Computed values

According to r²SCAN, PdInSn in F4̄3m, no. 216 has a CIE L* of 84, an a* value of -2, a CIELAB yellow-blue coordinate b* of -10 and a CIELAB chroma C* of 10.
According to PET-MAD-S 1.6+D3(BJ) (machine-learned potential), Sr₂TeH₂ in I4/mmm, no. 139 has a lowest zone-center optical phonon frequency (negative if imaginary) of 94.48 cm^-1.
According to r²SCAN, a random alloy of ZnS0.933O0.067 in P63mc has an enthalpy of formation of -1.00 eV per atom.
According to r2SCAN+rVV10, KHfS3 in C2/c has a conduction-band effective mass along c of 0.57 m_e, an electron effective mass perpendicular to the bc plane of 2.8 m_e and a b-axis electron effective mass of 3.0 m_e.